First-principles data

r2SCAN meta-GGA run on hexagonal K2GeF6 [No. 186] (remark: signs depend on the cell's orientation) finished: r13^el = -0.07 pm/V, r51^el = -0.07 pm/V, r33^el = -0.02 pm/V
r2SCAN meta-GGA run on tetragonal Mo4NbTa5 [No. 123] finished: ΔHf = -0.16 eV atom⁻¹
r2SCAN+U+rVV10 run on orthorhombic CuTl2Cl2F2 [No. 64] finished: average volume per atom = 21.1 Å3/atom
r2SCAN+rVV10 shifted to the HSE06 gap run on orthorhombic MnYCsS3 [No. 63] finished: zero-frequency electronic refractive index = 2.15, high-frequency dielectric constant = 4.63, n at 589 nm = 2.25, double refraction at long wavelengths = 0.161, optical anisotropy Δn (589 nm) = 0.214, reciprocal dispersive power = 14
r2SCAN meta-GGA run on orthorhombic GaLiS2 finished: refractive index na (E ∥ a) = 2.144, refractive index nb (E ∥ b) = 2.104, refractive index nc (E ∥ c) = 2.145
r2SCAN meta-GGA run on trigonal CoNa2N [No. 164] finished: bulk modulus = 56 GPa
r2SCAN meta-GGA run on rhombohedral Bi3O4F [No. 166] finished: mean Bi Bader volume = 18.5 Å^3, mean O Bader volume = 14.1 Å^3, mean F Bader volume = 13.7 Å^3
r2SCAN meta-GGA run on monoclinic Be2Ge2AsP3 [No. 5] finished: Kurtz–Perry effective second-harmonic generation coefficient dKP = 29.3 pm/V, maximum second-order NLO coefficient d for co-polarized fundamental and SH waves = 44.2 pm/V, Miller's rule coefficient Δ = 0.041 pm/V
r2SCAN meta-GGA run on tetragonal Sr6BP5O20 [No. 120] finished: Fröhlich polaron constant α of conduction electrons = 4.44, e⁻ polaron binding energy = 190 meV, conduction-band polaron mass = 1.7 m_0, Fröhlich electron-phonon coupling parameter for holes = 25.3, effective longitudinal optical phonon frequency = 40 meV
r2SCAN meta-GGA run on Pd6CuGa5 [P2/m], (001) surface, 12.3 Å film finished: mean NN distance = 2.580 angstrom, film thickness (nucleus to nucleus) = 10.84 angstrom, shortest interatomic contact = 2.543 angstrom
DFT (PBEsol) run on orthorhombic La7Sr [No. 71] (remark: without LO-TO splitting) finished: maximum zone-center phonon frequency (no LO-TO splitting) = 103 cm⁻¹
r2SCAN+rVV10 run on triclinic ZrAuF6 [No. 2] finished: ΔHf = -2.80 eV atom⁻¹
r2SCAN meta-GGA run on Li5Au5Ge2 [R-3m] finished: spectral width of the indefinite-permittivity range = 0.00 eV, avg. Im ε_inter for λ from 800 to 2500 nm = 31
r2SCAN+rVV10 run on amorphous Sn69Si23In8 oxide (remark: a learned potential made the glass; this method failed its lab check; its conductivities tend to be low) finished: thermal conductivity at 100 K from Allen-Feldman theory = 0.366 W/(m·K), thermal conductivity at 150 K from Allen-Feldman theory = 0.478 W/(m·K), thermal conductivity at 200 K from Allen-Feldman theory = 0.554 W/(m·K), thermal conductivity at 250 K from Allen-Feldman theory = 0.607 W/(m·K), thermal conductivity at 400 K from Allen-Feldman theory = 0.692 W/(m·K), thermal conductivity at 500 K from Allen-Feldman theory = 0.719 W/(m·K)
r2SCAN+rVV10 with HSE06 band edges run on ilmenite-type TiSnO3 [R-3], interstitial Sn (remark: further charges may be stable) finished: number of unpaired electrons in the +2 charge state = 0.00, number of unpaired electrons in the +1 charge state = 1
the RPA on the bulk modulus (on r2SCAN's orbitals) run on orthorhombic ZrSc2N3 [No. 71] finished: random phase approximation (RPA) bulk modulus B = 232 GPa
r2SCAN+rVV10 with HSE06 band edges run on orthorhombic ZnHgSe2 [No. 33], V_Hg, Δμ at the growth limit of lowest defect ΔHf (remark: further charges may be stable) finished: defect formation energy with EF halfway between the VBM and CBM = 1.38 eV
HSE06 hybrid DFT run on tetradymite-type Sb2Te2Se, V_Se finished: E(1+/2+) - E_VBM = 0.35 eV, E_CBM - E(1+/2+) = 0.00 eV, E(0/1+) - E_VBM = 0.35 eV, donor ionization energy (0/1+) = 0.00 eV
HSE06 hybrid DFT run on Cs2AlInC4O12 [P-1] finished: ΔHf = -1.84 eV atom⁻¹
WC run on tetragonal Hg3MgS4 [No. 121] finished: hole effective mass (harmonic mean over directions) = 0.164 m_0
r2SCAN+rVV10 run on monoclinic Bi4Mg2Sr3 [No. 12] finished: shear elastic modulus = 20.3 GPa, elastic modulus = 50.8 GPa, Poisson ratio = 0.25, ρ_calc = 6.35 g/cm³, K = 33.8 GPa, elastic anisotropy index Aᵁ = 0.49
r2SCAN meta-GGA run on monoclinic GdRb2CsF6 [No. 12] finished: m* of holes at 8° from the normal to (100) = 13 m_0, mh at 8° to [001] = 26 m_0, mh* along b = 28 m_0
HSE06 hybrid DFT run on RbNa2AgO2 [Pnnm] finished: ΔHf = -0.96 eV atom⁻¹
r2SCAN meta-GGA run on tetragonal Ni4MgLa2Si3 [No. 115] finished: dNN(Ni–Si) = 2.36 angstrom, dNN(Mg–Ni) = 2.48 angstrom, dNN(La–Ni) = 3.14 angstrom